{"compound": "TaNpCe2N6", "space_group": "P2_1/c", "method": "DFT-r2SCAN", "Vzz(Ta) [×10²¹ V/m²]": 10.5, "Ta quadrupolar asymmetry parameter ηQ": 0.91, "Ta quadrupolar coupling magnitude [MHz]": 802, "highest nuclear quadrupole resonance frequency of tantalum [MHz]": 157}